DFT results

When Pt3HgCd2 (No. 65) (compare: mixture) is calculated with BEEF-vdW, the formation energy in BEEF-vdW is -0.187 eV per atom, the spread of the formation energy over BEEF-vdW's ensemble is 0.108 eV per atom, the spread of the energy above the mixture of its competing phases is 30 meV per atom and the share of the ensemble in which it lies below the mixture of its competing phases is 12 %.
We ran BEEF-vdW on Fe5Ir (No. 65) (compare: elements) and found that its formation energy in BEEF-vdW is -0.068 eV per atom and its spread of the formation energy over BEEF-vdW's ensemble is 0.040 eV per atom.